Computed values

According to r²SCAN+U, SnO2 (space group I-42d) has a cell volume V of 268.1 Å³ and a number of atoms in the cell of 12. According to r²SCAN+rVV10, BaSn3S4 (space group Pm) has a cell volume V of 211.0 Å³ and a number of formula units Z of 1. At the HSE06 hybrid DFT level, KFe2S2 (space group I4/mmm) shows a cell volume V of 166.5 Å³, a number of formula units Z of 2 and a volume per atom of 16.65 Å³. According to r2SCAN meta-GGA, ThAu (space group Cmcm) has a cell volume V (Z = 4) of 208.7 Å³. At the DFT-LDA level, rock-salt HfN shows a cell volume V of 88.95 Å³, a number of formula units Z of 4 and a volume per atom of 11.12 Å³. According to DFT (PBEsol), WHfS4 (space group Cmmm) has a cell volume V of 239.6 Å³ and a number of formula units Z of 2. According to PET-OMAD-S (machine-learned potential), MgBeGe2As4 (space group I-4) has a cell volume V (Z = 2) of 353.1 Å³ and a volume per atom of 22.07 Å³. At the r2SCAN meta-GGA level, TlAg2AsS4 (space group I-42m) shows a cell volume V (Z = 2) of 380.3 Å³. At the MACE-MPA-0 (machine-learned potential) level, Sr2TiMnO6 (space group P4/mmm) shows a cell volume V of 119.1 Å³, a number of formula units Z of 1 and a volume per atom of 11.91 Å³. At the EAM (force field) level, Ti2CoNi (space group Amm2) (remark: doubtful: it relaxed to a cell whose proportions differ from the given one's by over 8%) shows a cell volume V (Z = 4) of 228.5 Å³. At the optB88-vdW level, cubic ZnS shows a cell volume V (8 atoms) of 160.4 Å³. According to DFT (PBEsol), CoAu3Sn4 (space group P-3m1) has a cell volume V of 165.0 Å³ and a number of formula units Z of 1. According to r2SCAN meta-GGA, NaLuPd6O8 (space group Pm-3) has a cell volume V (16 atoms) of 189.4 Å³ and a volume per atom of 11.84 Å³. According to DFT-LDA, Pt3AgCu2Al2 (space group Pmmm) has a cell volume V of 108.6 Å³ and a number of atoms in the cell of 8. According to r2SCAN meta-GGA, Gd4AsSe3 (space group I4/mmm) has a cell volume V of 398.1 Å³ and a number of formula units Z of 2. At the r²SCAN+rVV10 level, CoIn2Te4 (space group P-3m1) shows a cell volume V of 216.0 Å³ and a number of formula units Z of 1. At the r2SCAN meta-GGA level, CsLiF2 (space group C2/c) shows a cell volume V (32 atoms) of 566.1 Å³. At the DFT (PBEsol) level, InAlN2 (space group P3m1) shows a cell volume V (4 atoms) of 51.61 Å³. According to r²SCAN+rVV10, Al2SnAs2 (space group Amm2) has a cell volume V of 3877 Å³ and a number of formula units Z of 32. According to DFT (PBEsol), YSc4AlN6 (space group P4mm) has a cell volume V (12 atoms) of 137.0 Å³ and a volume per atom of 11.42 Å³. According to DFT (PBEsol), AgCuAl (space group P3m1) has a cell volume V (Z = 1) of 43.61 Å³ and a volume per atom of 14.54 Å³. According to PET-OMat-S (machine-learned potential), ZrSn2 (space group I4_1/amd) has a cell volume V (Z = 8) of 571.0 Å³. At the r2SCAN meta-GGA level, Hf6Ga2Ge (space group P4/mmm) shows a cell volume V (9 atoms) of 195.0 Å³. According to optB86b-vdW, TeBr (space group C2/m) has a cell volume V (16 atoms) of 524.5 Å³. According to RPBE, delafossite CuScO2 (space group R-3m) has a cell volume V (hexagonal axes) of 161.5 Å³, a number of formula units Z of 3 and a volume per atom of 13.46 Å³. At the rev-vdW-DF2 level, MoSeTe (space group P-3m1) shows a cell volume V of 138.0 Å³, a number of atoms in the cell of 6 and a volume per atom of 23.00 Å³. At the MACE-MPA-0 (machine-learned potential) level, SnSe2O6 (space group P2_1/c) shows a cell volume V (Z = 2) of 292.0 Å³. At the WC level, NaInS2 (space group P-3m1) shows a cell volume V (Z = 1) of 85.22 Å³. According to r2SCAN meta-GGA, YPtIn5 (space group P4/mmm) has a cell volume V of 163.4 Å³, a number of atoms in the cell of 7 and a volume per atom of 23.34 Å³. According to TM, MgZrPdAg (space group F-43m) has a cell volume V of 286.0 Å³ and a number of atoms in the cell of 16. According to r2SCAN meta-GGA, W2MnCoB2 (space group Pmn2_1) has a cell volume V of 124.8 Å³ and a number of formula units Z of 2. According to r2SCAN meta-GGA, Ca5Ti3F16 (space group F222) has a cell volume V of 1208 Å³ and a number of atoms in the cell of 96.